Compound	Symmetry	Case	Functional	Remark	Result
Ti2RhIrAs2	Pm	N atom occupying an As lattice site, site 1b at 0.12 0.5 0.88	DD-RSH-CAM	-	(1−/0) charge transition level below the CBM 1.15 eV; (2−/1−) charge transition level above the VBM 0.80 eV; (2−/1−) charge transition level below the CBM 0.76 eV; (3−/2−) charge transition level above the VBM 1.03 eV; (3−/2−) charge transition level below the CBM 0.53 eV
scheelite-type LuVO4	I41/a	Lu vacancy	HSE06	further charges may be stable	(2+/3+) charge transition level below the CBM 3.97 eV; (1+/2+) charge transition level below the CBM 3.06 eV; (1−/1+) charge transition level above the VBM 1.51 eV; (1−/1+) charge transition level below the CBM 2.66 eV
Nd(SO4)(OH)	P21/c	N on O's site, site 4e at 0.2 0.07 0.95	r2SCAN with HSE06 band edges	4f levels left out	(2+/3+) charge transition level below the CBM 6.72 eV; (1+/2+) charge transition level above the VBM 1.78 eV; (1+/2+) charge transition level below the CBM 5.60 eV; (0/1+) charge transition level above the VBM 1.85 eV; donor ionization energy (0/1+) 5.54 eV
amorphous InGaZnO4	-	Ag interstitial defect, mean over sites	HSE06	this method failed its lab check; a learned potential made the glass	(2+/3+) charge transition level below the CBM 2.12 eV; (1+/2+) charge transition level above the VBM 0.85 eV; (1+/2+) charge transition level below the CBM 1.84 eV; (1+/3+) charge transition level above the VBM 0.71 eV; (1+/3+) charge transition level below the CBM 1.98 eV
Y2SiO5	P21/c	Fe atom occupying an Y lattice site, site 4e at 0.03 0.13 0.23	r2SCAN with HSE06 band edges	-	(2+/3+) charge transition level below the CBM 6.49 eV; (1+/2+) charge transition level below the CBM 5.65 eV; (0/1+) charge transition level above the VBM 1.08 eV; donor ionization energy (0/1+) 5.44 eV
sillenite-type Bi12TiO20	-	O self-interstitial	r2SCAN with HSE06 band edges	further charges may be stable	(0/2+) charge transition level below the CBM 2.55 eV; (2−/0) charge transition level above the VBM 1.46 eV; (2−/0) charge transition level below the CBM 2.07 eV
C17H15N3O4S	P-1	F atom occupying an O lattice site, site 2i at 0.48 0.56 0.74	r2SCAN+rVV10 with HSE06 band edges	-	donor ionization energy (0/1+) 2.49 eV; acceptor ionization energy (1−/0) 2.46 eV